Sr2AuZn4Ge3 (P-4m2) by r²SCAN → ħω_p (intraband, unscreened) 4.45 eV, lowest unscreened intraband plasma energy over electric-field directions 2.77 eV, lowest plasmon energy 12.79 eV, percentage of solar radiation absorbed by an opaque slab 45 %, visible light transmittance of a 10 nm film 24 %, width of the photon-energy range with hyperbolic dispersion 0.00 eV
Pd3Co (R-3m) by r²SCAN → ħω_p (intraband, unscreened) 6.37 eV, lowest unscreened intraband plasma energy over electric-field directions 5.10 eV, lowest plasmon energy 7.92 eV, localised surface plasmon Q factor (−ε1/ε2) for 633 nm light 0.61, percentage of solar radiation absorbed by an opaque slab 27 %, visible light transmittance of a 10 nm film 20 %
Ag6GdO8Cl (Fm-3m) by r²SCAN → ħω_p (intraband, unscreened) 2.26 eV, percentage of solar radiation absorbed by an opaque slab 70 %, visible light transmittance of a 10 nm film 54 %, mean ε2 over 800–2500 nm (interband only, no Drude term) 4.3
PdRh2Fe3 (P4/mmm) by r²SCAN → ħω_p (intraband, unscreened) 5.64 eV, percentage of solar radiation absorbed by an opaque slab 39 %, visible light transmittance of a 10 nm film 19 %, width of the photon-energy range with hyperbolic dispersion 0.00 eV, mean ε2 over 800–2500 nm (interband only, no Drude term) 28
Cr3TiGe2C2 (P3m1) by r²SCAN → ħω_p (intraband, unscreened) 3.37 eV, lowest unscreened intraband plasma energy over electric-field directions 2.45 eV, lowest plasmon energy 18.72 eV, percentage of solar radiation absorbed by an opaque slab 47 %, visible light transmittance of a 10 nm film 23 %, width of the photon-energy range with hyperbolic dispersion 0.00 eV
La2TiPt4Si3 (P-4m2) by r²SCAN → ħω_p (intraband, unscreened) 3.28 eV, lowest unscreened intraband plasma energy over electric-field directions 1.89 eV, lowest plasmon energy 15.25 eV, percentage of solar radiation absorbed by an opaque slab 48 %, visible light transmittance of a 10 nm film 34 %, width of the photon-energy range with hyperbolic dispersion 0.00 eV
Ga12Zn6Pt (R-3) by r²SCAN → ħω_p (intraband, unscreened) 5.32 eV, lowest unscreened intraband plasma energy over electric-field directions 5.00 eV, lowest plasmon energy 13.47 eV, localised surface plasmon Q factor (−ε1/ε2) for 633 nm light 0.73, percentage of solar radiation absorbed by an opaque slab 21 %, visible light transmittance of a 10 nm film 11 %
Y4PdPt3 (Pmm2) by r²SCAN → ħω_p (intraband, unscreened) 4.53 eV, lowest unscreened intraband plasma energy over electric-field directions 3.22 eV, lowest plasmon energy 11.89 eV, percentage of solar radiation absorbed by an opaque slab 44 %, visible light transmittance of a 10 nm film 31 %, width of the photon-energy range with hyperbolic dispersion 0.00 eV
RhNbTe5 (Cmcm) by r2SCAN+rVV10 → ħω_p (intraband, unscreened) 3.03 eV, lowest unscreened intraband plasma energy over electric-field directions 1.94 eV, lowest plasmon energy 18.35 eV, percentage of solar radiation absorbed by an opaque slab 53 %, visible light transmittance of a 10 nm film 33 %, width of the photon-energy range with hyperbolic dispersion 0.00 eV
CsCl-type LiAg (Pm-3m) by r²SCAN → ħω_p (intraband, unscreened) 7.74 eV, lowest plasmon energy 7.07 eV, localised surface plasmon Q factor (−ε1/ε2) for 633 nm light 4.0, percentage of solar radiation absorbed by an opaque slab 11 %, visible light transmittance of a 10 nm film 43 %, mean ε2 over 800–2500 nm (interband only, no Drude term) 25
Ga5Cu6Hf3 (Immm) by r²SCAN → ħω_p (intraband, unscreened) 3.60 eV, lowest unscreened intraband plasma energy over electric-field directions 3.02 eV, lowest plasmon energy 14.94 eV, localised surface plasmon Q factor (−ε1/ε2) for 633 nm light 0.03, percentage of solar radiation absorbed by an opaque slab 43 %, visible light transmittance of a 10 nm film 28 %
Chevrel-phase Mo3S4 by r²SCAN → ħω_p (intraband, unscreened) 1.67 eV, lowest plasmon energy 22.35 eV, percentage of solar radiation absorbed by an opaque slab 59 %, visible light transmittance of a 10 nm film 32 %, width of the photon-energy range with hyperbolic dispersion 0.00 eV, mean ε2 over 800–2500 nm (interband only, no Drude term) 13